Calculations on EuRuB₄ [Pbam] with DFT (r2SCAN) yield an attenuation length at a wavelength of 30.4 nm from time-dependent DFT of 22.1 nm, an attenuation length at a wavelength of 58.4 nm from time-dependent DFT of 8.8 nm, a TD-DFT reflectivity R at λ = 30.4 nm of 1.76 % and a TD-DFT reflectivity R at λ = 58.4 nm of 13.3 %.